Computed values

CaMg2N2 in P-3m1, no. 164 | r2SCAN meta-GGA | unit cell volume (Z = 1) 65.80 Å³
Pd3Bi2Te2 in P3m1, no. 156 | vdW-DF-cx | cell volume V 162.5 Å³ | number of atoms in the cell 7
Sn in Pm-3m | DFT-LDA | conventional cell volume 26.96 Å³ | number of atoms in the cell 1
Y4O2I3Br in Cm, no. 8 | rev-vdW-DF2 | cell volume 560.6 Å³ | number of formula units Z 2
Cu4Si in I-42m | DFT-LDA | unit cell volume (10 atoms) 125.8 Å³
RuIr in P4/mmm, no. 123 | DFT (PBEsol) | volume of the conventional unit cell (2 atoms) 27.35 Å³ | volume per atom 13.68 Å³
Pt5Au in P-62m, no. 189 | PET-OMat-S (machine-learned potential) | cell volume V (Z = 1) 96.26 Å³ | volume per atom 16.04 Å³
SrNbF6 in R-3m, no. 166 | r2SCAN meta-GGA | cell volume V (hexagonal axes, 24 atoms) 508.6 Å³ | volume per atom 21.19 Å³
LiS8 in P-1, no. 2 | rVV10 | unit cell volume 193.7 Å³ | number of formula units Z 1
SbGaS2Te in Imm2, no. 44 | PET-OMAD-S (machine-learned potential) | unit cell volume 589.1 Å³ | number of formula units Z 4
CdSn2Se2Te in I4/mmm, no. 139 | PET-OMat-S (machine-learned potential) | cell volume (12 atoms) 339.1 Å³
Ni2Cu3 in Immm, no. 71 | DFT (PBEsol) | unit-cell volume 109.5 Å³ | number of atoms in the cell 10 | volume per atom 10.95 Å³
Sr2RhZn in R3m, no. 160 | r2SCAN meta-GGA | cell volume V (hexagonal axes, Z = 3) 391.0 Å³ | volume per atom 32.58 Å³
U4BN3 in R-3m, no. 166 | r2SCAN meta-GGA | cell volume (hexagonal axes) 365.0 Å³ | number of atoms in the cell 24
RuIrZn2 in P4/mmm | r2SCAN meta-GGA | cell volume V (4 atoms) 55.68 Å³
MnFeVO4 in Imma, no. 74 | r2SCAN+U | volume of the conventional unit cell (Z = 4) 306.9 Å³
YNiC2 in Amm2, no. 38 | r2SCANh | cell volume 96.40 Å³ | number of atoms in the cell 8 | volume per atom 12.05 Å³
L12 Pt3Ag | DFT (PBEsol) | cell volume 61.10 Å³ | number of atoms in the cell 4
Ag2AlGaO2Se2 in Pm, no. 6 | PBE+D3(BJ) | unit cell volume (8 atoms) 134.9 Å³
La2Ni2O7 in Fd-3m, no. 227 | PET-OMAD-S (machine-learned potential) | cell volume 1067 Å³ | number of atoms in the cell 88
BaLaAg2Sn2 in P-3m1, no. 164 | MACE-MPA-0 (machine-learned potential) | unit cell volume (Z = 1) 177.9 Å³ | volume per atom 29.65 Å³
FeBr2 in Ibam, no. 72 | r2SCAN+U+rVV10 | conventional cell volume (Z = 4) 350.3 Å³
Li2AgLuCl6 in P-31c, no. 163 | r2SCAN meta-GGA | conventional cell volume (Z = 2) 450.2 Å³ | volume per atom 22.51 Å³
Ag3Al in R-3m | r2SCAN+SOC | unit cell volume (hexagonal axes, 12 atoms) 201.5 Å³ | volume per atom 16.79 Å³